1. TaRh$_{3}$Zn$_{2}$ in Cmmm: DFT (r2SCAN) formation energy -0.64 eV atom⁻¹
2. V6CoAu in Pm-3: DFT (r2SCAN) shear modulus of elasticity 95.6 GPa, E 243 GPa, lateral contraction ratio ν 0.27, density ρ 8.71 g cm⁻³, K 176 GPa, elastic anisotropy index Aᵁ 0.36
3. BaZn$_{3}$Sn$_{4}$O$_{12}$ in Im$\bar{3}$: DFT (r2SCAN) bulk modulus B 188 GPa
4. Fr$_{2}$PbCl$_{4}$ in I4/mmm: r2SCAN+rVV10 shifted to the HSE06 gap long-wavelength index of refraction 1.81, clamped-ion dielectric permittivity ε(∞) 3.27, n(589 nm) 1.87, birefringence Δn at long wavelengths 0.035, birefringence Δn at 589 nm 0.062, Abbe's number 16
5. Ba2GaNbO6 in Fm-3m, K on Ba's site: r2SCAN with HSE06 band edges number of unpaired electrons in the +1 charge state 0.00, number of unpaired electrons in the 0 charge state 1, number of unpaired electrons in the -1 charge state 0.00
6. Pr$_{2}$Fe$_{2}$O$_{3}$Se$_{2}$ in I4/mmm: DFT (r2SCAN) average spin moment per Fe atom including induced moments 4 μ_B
7. La$_{3}$FeO$_{6}$ in Cmc2$_{1}$: r2SCAN+U V/N 15.9 Å^3/atom
8. NiCr$_{2}$Se$_{4}$ in C2/m, T = 300 K: DFT (r2SCAN) a-axis lattice thermal conductivity of a single 100 nm grain 2.4 W/(m K), phonon thermal conductivity in the b direction inside one 100 nm grain 4.4 W/(m K), c-axis lattice thermal conductivity of a single 100 nm grain 3.4 W/(m K)